DFT results

At the TPSSh level, rhombohedral BiF₆Rh (space group R3̄) shows a calculated smallest direct gap of 3.179 eV.
According to r2SCAN with HSE06 band edges, a substitutional fluorine impurity at the selenium site (F_Se) in cubic ordered Cd₀.₂₅Zn₀.₇₅Se (space group P4̄3m) has an emission width at 300 K (hole capture at charge -1) of 0.41 eV.
At the r2SCAN+rVV10 level, the Ag (111) (Fm3̄m)/BaMg₂P₂ (0001) (P3̄m1) interface shows a shortest distance across of 2.65 Å and an interface dipole of 1.32 eV.
At the r2SCAN+rVV10 with HSE06 band edges level, Se on Cl's site in ScOCl (space group Pmmn) (in the growth that favours it most) (remark: further charges may be stable) shows a formation energy with Fermi level at valence band top (charge +1) of -0.48 eV, a formation energy with Fermi level at valence band top (charge 0) of 1.38 eV and a formation energy with Fermi level at valence band top (charge -1) of 4.38 eV.
At the r2SCAN meta-GGA level, tetragonal CrMo₄W₅ (space group P4/mmm) shows a bulk modulus of 297 GPa.
At the Boltzmann equation in r2SCAN+rVV10 level, trigonal Pt₂Se₃Tl (space group P3̄m1) shows a share of the lattice thermal conductivity that is tunnelling between modes at 300 K by the Boltzmann equation in r2SCAN of 3.30 %, a ratio of the best direction's lattice thermal conductivity to the worst's at 300 K by the Boltzmann equation in r2SCAN of 5.74, a lattice thermal conductivity in its worst direction at 300 K by the Boltzmann equation in r2SCAN of 0.74 W/(m K), a mean width of the phonons, as a share of their frequency, at 300 K by the Boltzmann equation in r2SCAN of 0.90 % and a mean lattice thermal conductivity at 300 K by the Boltzmann equation in r2SCAN of 3.07 W/(m K).
At the r2SCAN meta-GGA level, MnPd3As2 (space group P-1) shows a mean Bader charge (Mn) of 0.81 e, a mean Bader charge (Pd) of -0.15 e and a mean Bader charge (As) of -0.18 e.
According to DFT (PBEsol), tetragonal Bi₂OSr₅Te (space group P4/mmm) has an electron effective mass of 0.19 electron masses.
According to r2SCAN meta-GGA, cubic AlCaMgY (space group F4̄3m) has a reflectance (450 nm) of 53 %, a reflectance (550 nm) of 53 %, a reflectance (633 nm) of 57 % and a reflectance (650 nm) of 56 %.
At the DFT (PBEsol) level, CoGe2 (space group Cmce) (+5.4% shear strain between [001] and [100]) shows a lowest optical phonon at the zone centre (negative if imaginary) of 107.0 cm⁻¹.
According to r2SCAN+U, cubic DyFeO₃ (space group Pm3̄m) has a shear modulus of 98 GPa and a Young's modulus of 254 GPa.
At the r2SCAN with HSE06 band edges level, a vacancy on the phosphorus sublattice (V_P) in tetragonal GeMg₂P₄Sn (space group I4̄) (in the growth limit that most favours this defect) shows a formation energy with Fermi level in mid gap of 2.02 eV.
According to r2SCAN+rVV10, a randomly mixed alloy of Sb₀.₇₅Bi₀.₂₅ (space group R3̄m) has a volume of 32.0 Å³ per atom.
At the r2SCAN meta-GGA level, Sr2CdPtO6 (space group P21/c) shows a mean Bader charge (Sr) of 1.63 e, a mean Bader charge (Cd) of 1.35 e, a mean Bader charge (Pt) of 1.95 e and a mean Bader charge (O) of -1.09 e.
At the r2SCAN meta-GGA level, tetragonal AlAuV (space group P4/nmm) (remark: metallic, and in good metals electrons carry most of the heat) shows a bulk over shear modulus of 2.27, a longitudinal sound speed of 4.38 km/s, a transverse sound speed of 2.31 km/s, a mean sound speed of 2.58 km/s, a Debye temperature of 309 K and a minimum lattice thermal conductivity of 0.81 W/(m K).
According to PBEsol+DMFT, L10 FePt (space group P4/mmm) has a largest lasting moment of a d shell in the paramagnet of 2.538 μB and a largest instantaneous moment of a d shell of 2.788 μB.
At the DFT (PBEsol) level, NbSnO4 (space group Cmmm) shows a volume of 12.1 Å³ per atom.
At the r2SCAN+rVV10 level, rhombohedral Br₈CsGe₂Np (space group R3̄) shows a magnetisation of 0.11 T.
According to r2SCAN+rVV10, monoclinic P₄PaSr₂Y (space group P2/m) has an electron effective mass of 0.41 electron masses.
According to MACE-MPA-0 (machine-learned potential), monoclinic AgS₂Y (space group P2/m) has a volume of 23.9 Å³ per atom.
According to r2SCAN meta-GGA, orthorhombic Al₃AuSr₂ (space group Fmmm) has an interband ε2 (3 eV) of 9.3 and an interband ε2 (5 eV) of 4.8.
At the r2SCAN meta-GGA level, triclinic O₉P₂Ti₂ (space group P1̄) (evaluated at temperature T = 300 K) shows a median speed (heat carriers along the worst direction) of 1.2 km/s.
At the r2SCAN+rVV10 level, monoclinic Mg₂Na₃PaTe₆ (space group C2/m) shows a field gradient Vzz (Mg) of -0.085 ×10²¹ V/m², a field gradient's asymmetry (Mg) of 0.55, a quadrupole coupling size (Mg) of 0.411 MHz, a highest NQR line (Mg) of 0.117 MHz, a field gradient Vzz (Pa) of -0.58 ×10²¹ V/m² and a field gradient's asymmetry (Pa) of 0.80.
According to r2SCAN meta-GGA, monoclinic S₄V₃ (space group C2/m) has an elastic constant (C11) of 165 GPa, an elastic constant (C12) of 38.3 GPa, an elastic constant (C13) of 49.9 GPa, an elastic constant (C22) of 151 GPa, an elastic constant (C23) of 47.4 GPa and an elastic constant (C33) of 181 GPa.
According to r2SCAN+rVV10 with HSE06 band edges, a substitutional nitrogen impurity at the sulfur site (N_S) in orthorhombic Nb₂PS₁₀ (space group P2₁2₁2) (Wyckoff 4c, x = 0.06, y = 0.62, z = 0.4) has a transition level above valence band (0/-1) of 1.04 eV and a transition level below conduction band (0/-1) of 1.32 eV.
At the r2SCAN with HSE06 band edges level, a phosphorus self-interstitial (Pᵢ) in rhombohedral KP₃Zn₄ (space group R3̄m) (remark: further charges may be stable) shows a transition level above valence band (0/-1) of 0.01 eV and a transition level below conduction band (0/-1) of 1.19 eV.
According to r2SCAN+U, triclinic K₂CoCr₄O₁₄·2H₂O (space group P1̄) has a gap slope with pressure of -40.1 meV/GPa, a calculated gap slope with log volume of 1.03 eV, a calculated least direct gap slope with log volume of 0.96 eV, a log moment slope with log volume of -0.04 and a hydrostatic bulk modulus of 25.6 GPa.
According to r2SCAN meta-GGA, the (100) surface plane of monoclinic AlGaO₃ (space group C2/m) (O-terminated, with AlO beneath) has a surface energy of 0.84 J/m².
At the r2SCAN+rVV10 level, triclinic Cl₈InPuSn₂ (space group P1̄) shows a volume of 30.2 Å³ per atom.
According to PET-OMAD-S (machine-learned potential), orthorhombic Cu₃Ir (space group Pmmm) has a shear modulus (Hill average) of 56.80 GPa, a Young's modulus (Hill average) of 155.1 GPa, a Poisson's ratio (Hill average) of 0.365, a longitudinal speed of sound in a polycrystal of 4.532 km/s, a transverse speed of sound in a polycrystal of 2.087 km/s and an elastic Debye temperature of 304.2 K.
At the r2SCAN and HSE06 level, Ca3Gd4O9 (space group R3) shows a largest clamped film e31f of 0.87 C/m².
According to PBEsol0, rhombohedral In₂LaO₆Sc (space group R3̄) (ε_[112̄0] = -1.6%, uniaxial) has a calculated band gap of 5.04 eV.